DFT results

| Compound | Space group | Functional | Result |
|---|---|---|---|
| Cu5AgAl2 | Pbam | r2SCAN | Drude plasma frequency 8.28 eV; rms Fermi velocity ⟨v_F²⟩^(1/2) 10.9 ×10⁵ m/s; figure of merit ρ$_{0λ}$ 8.00 ×10⁻¹⁶ Ω m²; ω$_p$,min 8.12 eV; largest principal plasma frequency 8.37 eV; ρλ product along the best axis 7.78 ×10⁻¹⁶ Ω m² |
| tetragonal Y$_2$ScRh$_4$Ge$_3$ | P$\bar{4}$m2 | r2SCAN | Drude plasma frequency 3.39 eV; rms Fermi velocity ⟨v_F²⟩^(1/2) 4.06 ×10⁵ m/s; figure of merit ρ$_{0λ}$ 18.4 ×10⁻¹⁶ Ω m²; ω$_p$,min 2.98 eV; largest principal plasma frequency 3.57 eV; ρλ product along the best axis 16.0 ×10⁻¹⁶ Ω m² |
| NbI5Br | Cm | r²SCAN+rVV10 | Drude plasma frequency 2.36 eV; rms Fermi velocity ⟨v_F²⟩^(1/2) 10.8 ×10⁵ m/s; figure of merit ρ$_{0λ}$ 94.5 ×10⁻¹⁶ Ω m²; ω$_p$,min 0.05 eV; largest principal plasma frequency 4.09 eV; ρλ product along the best axis 31.6 ×10⁻¹⁶ Ω m² |
| tetragonal BaCuIn$_2$Sn | I4mm | r2SCAN | Drude plasma frequency 4.42 eV; rms Fermi velocity ⟨v_F²⟩^(1/2) 7.43 ×10⁵ m/s; figure of merit ρ$_{0λ}$ 20.1 ×10⁻¹⁶ Ω m²; ω$_p$,min 3.23 eV; largest principal plasma frequency 4.91 eV; ρλ product along the best axis 17.2 ×10⁻¹⁶ Ω m² |
| cubic ScNbCr$_4$ | F$\bar{4}$3m | r2SCAN | Drude plasma frequency 2.00 eV; rms Fermi velocity ⟨v_F²⟩^(1/2) 2.47 ×10⁵ m/s; figure of merit ρ$_{0λ}$ 32.1 ×10⁻¹⁶ Ω m² |
| BaNiZn3 | Pm-3m | r2SCAN | Drude plasma frequency 2.72 eV; rms Fermi velocity ⟨v_F²⟩^(1/2) 4.60 ×10⁵ m/s; figure of merit ρ$_{0λ}$ 33.8 ×10⁻¹⁶ Ω m² |
| cubic La$_4$RhAg | F$\bar{4}$3m | r2SCAN | Drude plasma frequency 1.22 eV; rms Fermi velocity ⟨v_F²⟩^(1/2) 1.22 ×10⁵ m/s; figure of merit ρ$_{0λ}$ 44.8 ×10⁻¹⁶ Ω m² |
| Ir3PdSi4 | Pm | r2SCAN | Drude plasma frequency 3.59 eV; rms Fermi velocity ⟨v_F²⟩^(1/2) 6.01 ×10⁵ m/s; figure of merit ρ$_{0λ}$ 24.9 ×10⁻¹⁶ Ω m²; ω$_p$,min 1.77 eV; largest principal plasma frequency 5.52 eV; ρλ product along the best axis 11.5 ×10⁻¹⁶ Ω m² |